DFT results

[r2SCAN] Au14PdAs (space group Amm2, No. 38): energy above hull (E_hull) = 74 meV per atom, cohesive energy per atom = 3.40 eV per atom, DOS at the Fermi level = 0.35 per eV per atom, γ_bare = 13.1 mJ/(mol K²), density ρ = 17.48 g/cm^3, ΔHf (incl. SOC) = 0.030 eV per atom
[PBEsol+DMFT] Pt3Pd (space group I4/mmm), -1.5% biaxial strain in the (001) plane: linear specific heat coefficient γ = 18.208 mJ/(mol K²)
[r2SCAN] Ir3Zr2Ca (space group P4/mmm, No. 123): energy above hull (E_hull) = 18 meV per atom, cohesive energy per atom = 6.60 eV per atom, DOS at the Fermi level = 0.51 per eV per atom, γ_bare = 7.26 mJ/(mol K²), density ρ = 11.78 g/cm^3, ΔHf (incl. SOC) = -0.770 eV per atom
[r2SCAN] Ga3Au5La (space group Cmcm, No. 63): energy above hull (E_hull) = 50 meV per atom, cohesive energy per atom = 3.73 eV per atom, DOS at the Fermi level = 0.32 per eV per atom, γ_bare = 6.84 mJ/(mol K²), density ρ = 12.16 g/cm^3, ΔHf (incl. SOC) = -0.462 eV per atom